First-principles data

- F12 Mg1 Rb4 Sr1 Zn2 (space group No. 139): PBE+D4 unit cell volume (40 atoms) 645.6 Å³
- Zn4SeS3 (space group R3m): HSE volume of the unit cell (hexagonal axes, 24 atoms) 497.5 Å³
- Au1 Sc1 Sn1 (space group No. 194): GGA-PBEsol volume of the conventional unit cell 120.6 Å³, number of atoms in the cell 6, volume per atom 20.10 Å³
- Co1 Na1 Ni2 O4 (space group No. 11): r2SCAN+U+rVV10 volume of the conventional unit cell (Z = 2) 146.2 Å³
- Al1 N3 Zr4 (space group No. 194): GGA-PBE volume of the conventional unit cell 228.7 Å³, number of formula units Z 2
- Ag2 I4 Mo1 O14 (space group No. 15): RPBE (remark: it relaxed far from the starting structure) volume of the unit cell 1789 Å³, number of atoms in the cell 84
- Eu2 In1 Pd2 (space group No. 15): r²SCAN unit cell volume 482.6 Å³, number of atoms in the cell 20, volume per atom 24.13 Å³
- Ca7 Ir1 O32 Sn16 (space group No. 1): r²SCAN cell volume V 852.9 Å³, number of formula units Z 1, volume per atom 15.23 Å³
- Li4 Pd1 (space group No. 71): r²SCAN cell volume 161.0 Å³, number of formula units Z 2
- As5 Bi1 O30 Ta6 (space group No. 3): r2SCAN+rVV10 volume of the unit cell (42 atoms) 520.8 Å³, volume per atom 12.40 Å³
- Ag1 Al1 Hg2 O4 (space group No. 121): HISS unit cell volume (Z = 2) 235.8 Å³
- sillimanite (Al2SiO5): GGA-PBE volume of the unit cell 341.5 Å³, number of formula units Z 4
- rocksalt lead selenide (space group No. 225): optB88-vdW cell volume V 238.6 Å³, number of atoms in the cell 8
- Ga4Se3STe2 (space group Cm): GGA-PBEsol unit cell volume 547.3 Å³, number of formula units Z 2
- GeSb2S4 (space group R-3m): rVV10 unit-cell volume (hexagonal axes, Z = 3) 503.7 Å³
- antimonselite (antimony selenide): r2SCAN+rVV10 cell volume 556.2 Å³, number of formula units Z 4, volume per atom 27.81 Å³
- Mg1 Se2 (space group No. 12): r²SCAN (remark: doubtful: it relaxed to a cell whose proportions differ from the given one's by over 8%) unit-cell volume (6 atoms) 148.2 Å³
- C1 Zr4 (space group No. 221): r²SCAN unit-cell volume (Z = 1) 99.13 Å³
- Ni2SnSe3 (space group P-3m1): LDA unit cell volume 213.0 Å³, number of formula units Z 2
- Cu2 Mg1 Te2 (space group No. 164): r2SCAN+rVV10 unit cell volume (5 atoms) 107.4 Å³, volume per atom 21.49 Å³
- Hg2 Mg2 S5 Zn1 (space group No. 119): MACE-MPA-0 (machine-learned potential) conventional cell volume 481.1 Å³, number of formula units Z 2
- BaCu4Te3 (space group Cmcm): r²SCAN cell volume (32 atoms) 757.8 Å³
- HgSnN2 (space group I-42d): r²SCAN unit cell volume (16 atoms) 259.2 Å³
- Al1 Bi2 I1 S4 (space group No. 12): GGA-PBEsol conventional cell volume 406.1 Å³, number of formula units Z 2, volume per atom 25.38 Å³